| Formula | Symmetry | Method | Remark | Result |
|---|---|---|---|---|
| Zr₂YTe₃ | P6̄m2, No. 187 | r²SCAN+rVV10 | the magnetic order is undecided | net magnetic moment 0.88 μB per formula unit |
| Ga₃Co₂Mn | P4/mmm, No. 123 | LDA | other calculations of this phase find no net moment | net magnetic moment 2.44 μB/formula unit |
| Heusler AlZrNi₂ | - | revPBE | - | magnetic moment 0.00 μB/formula unit |
| InI | Fm-3m | r²SCAN+rVV10 | - | total magnetic moment per formula unit 0.00 μB |
| PrBiO3 | P3m1 | r²SCAN | 4f moments left out | magnetic moment 0.00 μB per formula unit |
| W₃BaN₆ | P6̄2m, No. 189 | r²SCAN | the magnetic order is undecided | magnetic moment 0.00 μB/formula unit |
| In2PaI4Cl2 | C2/m | r²SCAN+rVV10 | - | magnetic moment 1.00 μB/formula unit |
| TaTiNaO₅ | P2₁/m, No. 11 | r²SCAN | - | net moment m per formula unit 0.00 μB |
| hydrogen chloride (HCl) | P6̄c2, No. 188 | r²SCAN+D4 | - | magnetic moment 0.00 μB per formula unit |
| Sn₄Cu₄La₇SrO₂₄ | Pm, No. 6 | r²SCAN | - | total magnetic moment 0.00 μB/formula unit |
| Co₄Zr₃Hf | Pmmm, No. 47 | r²SCAN | - | total spin moment 3.93 μB/formula unit |
| ScC₂O₃ | C2/m, No. 12 | r²SCAN+rVV10 | - | total magnetic moment per formula unit 0.00 μB |
| BiTl₃O₃ | P2₁3, No. 198 | r²SCAN | - | net magnetic moment 0.00 μB per formula unit |
| Hg₃TeS₂ | Imm2, No. 44 | r²SCAN+rVV10 | - | net moment 0.00 μB/formula unit |
| AlCu₂Co₂Ni | Imm2, No. 44 | r²SCAN | another spin order may be lower | total magnetic moment 3.66 μB/formula unit |
| RuLiRbF₆ | P312, No. 149 | r²SCAN | - | total magnetic moment per formula unit 2.00 μB |
| TiCu₄Te₄ | P4̄3m, No. 215 | r²SCAN | - | total spin moment per formula unit 0.00 μB |
| LaB2 | P6/mmm | GGA-PBE | - | total spin moment 0.00 μB per formula unit |
| Pd₂NiFe₉ | P4/mmm, No. 123 | AM05 | another spin order may be lower | total magnetic moment 25.57 μB/formula unit |
| Pd₃Pt₁₂Co | P4/mmm, No. 123 | vdW-DF | another spin order may be lower | total magnetic moment 4.04 μB per formula unit |
| GdAg2 | I4/mmm | HSE | in its own antiferromagnetic order | total magnetic moment 0.00 μB/formula unit |
| 3R-MoTe2 | R3m | r²SCAN+rVV10 | - | magnetic moment per formula unit 0.00 μB |
| Sc6CoSb2 | P-62m | r²SCAN+rVV10 | - | magnetic moment 3.31 μB per formula unit |
| Ag2CuP2O7 | C2/c | r²SCAN | - | magnetic moment 0.00 μB per formula unit |